MgInGaSe4 in I-4 by r2SCAN+rVV10 => rms displacement of Se along c at 298 K 0.112 Å, rms thermal displacement of Se atoms normal to the c axis at 298 K 0.110 Å
Sn₃WO₆ in C2/c by r2SCAN+rVV10 => Sn a-axis RMS displacement at 298 K 0.117 Å, r.m.s. amplitude of vibration of tin parallel to the b axis at 298 K 0.116 Å, rms displacement of Sn along c at 298 K 0.108 Å, W a-axis RMS displacement at 298 K 0.087 Å, r.m.s. amplitude of vibration of tungsten parallel to the b axis at 298 K 0.087 Å, rms displacement of W along c at 298 K 0.087 Å
Ag2CdO4 in I41/amd by r²SCAN => rms displacement of Ag along c at 298 K 0.104 Å, rms thermal displacement of Ag atoms normal to the c axis at 298 K 0.099 Å, rms displacement of Cd along c at 298 K 0.107 Å, rms thermal displacement of Cd atoms normal to the c axis at 298 K 0.121 Å, rms displacement of O along c at 298 K 0.127 Å, rms thermal displacement of O atoms normal to the c axis at 298 K 0.109 Å
Fe(C₄H₄N₈)(SCN)₂·2H₂O in P1̄ by r2SCAN+rVV10 => H a-axis RMS displacement at 298 K 0.164 Å, r.m.s. amplitude of vibration of hydrogen parallel to the b axis at 298 K 0.204 Å, rms displacement of H along c at 298 K 0.181 Å, S a-axis RMS displacement at 298 K 0.131 Å, r.m.s. amplitude of vibration of sulfur parallel to the b axis at 298 K 0.177 Å, rms displacement of S along c at 298 K 0.139 Å
CuAlBr4 in P-42c by r2SCAN+rVV10 => rms displacement of Cu along c at 298 K 0.183 Å, rms thermal displacement of Cu atoms normal to the c axis at 298 K 0.181 Å, rms displacement of Al along c at 298 K 0.134 Å, rms thermal displacement of Al atoms normal to the c axis at 298 K 0.142 Å, rms displacement of Br along c at 298 K 0.165 Å, rms thermal displacement of Br atoms normal to the c axis at 298 K 0.159 Å
CoU₂O₆ in P321 by r2SCAN+U => rms displacement of Co along c at 298 K 0.089 Å, rms thermal displacement of Co atoms normal to the c axis at 298 K 0.071 Å, rms displacement of U along c at 298 K 0.057 Å, rms thermal displacement of U atoms normal to the c axis at 298 K 0.062 Å, rms displacement of O along c at 298 K 0.090 Å, rms thermal displacement of O atoms normal to the c axis at 298 K 0.088 Å
Sc2Se3 in Fddd by r²SCAN => Sc a-axis RMS displacement at 298 K 0.095 Å, r.m.s. amplitude of vibration of scandium parallel to the b axis at 298 K 0.094 Å, rms displacement of Sc along c at 298 K 0.090 Å, Se a-axis RMS displacement at 298 K 0.090 Å, r.m.s. amplitude of vibration of selenium parallel to the b axis at 298 K 0.089 Å, rms displacement of Se along c at 298 K 0.089 Å
UTiNb₂O₁₀ in Fddd by r²SCAN => U a-axis RMS displacement at 298 K 0.078 Å, r.m.s. amplitude of vibration of uranium parallel to the b axis at 298 K 0.071 Å, rms displacement of U along c at 298 K 0.103 Å, Ti a-axis RMS displacement at 298 K 0.070 Å, r.m.s. amplitude of vibration of titanium parallel to the b axis at 298 K 0.067 Å, rms displacement of Ti along c at 298 K 0.097 Å